chalcopyrite Ga<sub>0.5</sub>Al<sub>0.5</sub>N was studied in HSE06 hybrid DFT, where its atomic volume equals 10.9 Å³ per atom.
Within r2SCAN+rVV10, C<sub>13</sub>H<sub>16</sub>BF<sub>2</sub>NO<sub>3</sub> (P1) is found to have an average electron effective mass of 7.20 m_e.
Within r2SCAN+rVV10, a Cu2HgS2SnTe2(0 0 1) slab (C2, No. 5) (outermost layer Te, subsurface Cu) is found to have a work function of 5.63 eV.
Within r2SCAN+U, Cu<sub>2</sub>Ta<sub>4</sub>O<sub>11</sub> (C2/c) is found to have an elastic modulus of 136 GPa.
Within r2SCAN meta-GGA, ZrVB<sub>2</sub> (Amm2) is found to have a ħω_p of 2.73 eV, a root-mean-square Fermi velocity of 3.06 ×10⁵ m/s, a resistivity–mean free path product (ρλ) of 21.6 ×10⁻¹⁶ Ω m², a minimum plasma energy ħω_p of 2.12 eV, a ħω_p (max) of 3.53 eV and a product of resistivity and electron mean free path along the most favourable axis of 14.0 ×10⁻¹⁶ Ω m².
Within rMGGAC, Al<sub>2</sub>CTe (I-42d) is found to have an average electron effective mass of 0.30 m_e.
Within r2SCAN+U+rVV10 shifted to the HSE06 gap, CsNpVI6 (P312) is found to have an absorption threshold for vertical transitions at α = 1 μm⁻¹ of 4.53 eV, a theoretical absorption onset relative to the band gap of 1.03 eV, an absorption threshold for vertical transitions at α = 10 μm⁻¹ of 4.63 eV, a direct-transition absorption coefficient α(589 nm) of 0.00 per μm and an ideal solar cell efficiency η (thickness L = 0.5 μm, direct absorption) of 0.2 %.
Within PET-MAD-S 1.6 (machine-learned potential), Hf<sub>6</sub>Se<sub>5</sub>S (P-62m) is found to have an E<sub>form</sub> of -1.25 eV per atom.
Sc2GeSe (R-3m) was studied in r2SCAN meta-GGA, where its ε″ (interband, 0.5 eV) equals 11, its ε″ (interband, 0.75 eV) equals 15, its ε″ (interband, 1 eV) equals 13, its ε″ (interband, 1.25 eV) equals 17, its ε″ (interband, 1.5 eV) equals 17 and its ε″ (interband, 2 eV) equals 14.
Within r2SCAN meta-GGA, the (111) facet of coesite (SiO<sub>2</sub>) is found to have a γ<sub>surf</sub> of 1.94 J/m². Measurements on SiO2 (amorphous) find a mean surface energy of 0.26 J/m² (siloxane (Si-O-Si) surface).
Within HSE06 + SOC, Lu<sub>3</sub>BC<sub>3</sub> (Cmcm) is found to have a 300 K intrinsic carrier concentration of 4.5e+20 cm^-3, a 600 K intrinsic carrier concentration of 4.6e+20 cm^-3 and a 900 K intrinsic carrier concentration of 5e+20 cm^-3.
NiSn<sub>3</sub>Ge<sub>8</sub>Te<sub>12</sub> (P1) was studied in r2SCAN+rVV10, where its E<sub>form</sub> equals -0.06 eV per atom.
Na<sub>4</sub>Li<sub>2</sub>GeSbS<sub>2</sub> (P4<sub>2</sub>/mcm) was studied in vdW-DF3-opt2, where its E<sub>form</sub> equals -0.78 eV per atom.
Within r2SCAN+rVV10, Cs<sub>4</sub>PtTe (Pmn2<sub>1</sub>) is found to have an atomic volume of 44.4 Å³ per atom.
RhCo<sub>5</sub>Ni<sub>4</sub> (P1) was studied in HSE06 hybrid DFT (remark: doubtful: the cell isn't fully relaxed), where its DOS within ~0.4 eV of E<sub>F</sub> equals 0.298 states/eV per atom, its electron spin polarization in an energy window around E<sub>F</sub> equals -28.03 % and its highest spin magnetic moment among all atomic sites equals 2.277 μ_B.
Within r2SCAN meta-GGA, Ca<sub>3</sub>Pd<sub>2</sub> (R-3) (T = 300 K) is found to have a frequency ω at which the normalized cumulative κ<sub>L</sub> reaches 50% of 33 cm-1 and a frequency ω at which the normalized cumulative κ<sub>L</sub> reaches 90% of 83 cm-1.
Hf6AuBi2 (P-62m) was studied in r2SCAN meta-GGA, where its elastic constant C<sub>11</sub> equals 201 GPa, its elastic constant C<sub>12</sub> equals 95.1 GPa, its elastic constant C<sub>13</sub> equals 92.2 GPa, its elastic constant C<sub>33</sub> equals 152 GPa and its elastic constant C<sub>44</sub> equals 68.2 GPa.
Cs2PoI6 (Fm-3m) was studied in DFT (PBEsol), where its theoretical energy gap equals 1.33 eV.
Within r2SCAN + SOC, HfTa<sub>2</sub>Fe<sub>9</sub> (R-3m) is found to have a local orbital moment on Hf for spin quantisation along the c axis of -0.025 μ_B and a local orbital moment on Ta for spin quantisation along the c axis of -0.037 μ_B.
F (C2/m) (at a pressure of 1.5 GPa) was studied in r2SCAN+D3(BJ), where its lowest optical phonon frequency at Γ (imaginary shown as negative) equals 106.9 cm-1.
Within r2SCAN+D3(BJ), a two-dimensional crystal of Bi<sub>4</sub>Sb<sub>2</sub>Se<sub>4</sub>Te<sub>5</sub> (Cm) (thickness 1 layer) is found to have a cleavage energy E<sub>cl</sub> of 0.30 J/m².
Ta4Nb3Re (P4/mmm) was studied in r2SCAN meta-GGA, where its real relative permittivity (n² − k²) at 633 nm equals -1.5 and its optical dielectric constant (imaginary part, 633 nm) equals 18.
BaAg2MnV2O8 (P-3) was studied in r2SCAN+rVV10, where its rigidity modulus equals 32 GPa and its elastic modulus equals 86 GPa.
ZnMnGa4S8 (P-4) was studied in r2SCAN+rVV10, where its D<sub>calc</sub> equals 3.71 g/cm³, its energy relative to the most stable decomposition products equals 2 meV per atom and its energy of cohesion equals 3.89 eV per atom.